## Hf6As2S in C2/m
r²SCAN results
states at Fermi level with spin-orbit coupling: 0.63 per eV per atom

## Pt6Cu5Al in Cmmm
r²SCAN results
states at Fermi level with spin-orbit coupling: 0.44 per eV per atom
cohesive energy with spin-orbit coupling: 4.85 eV/atom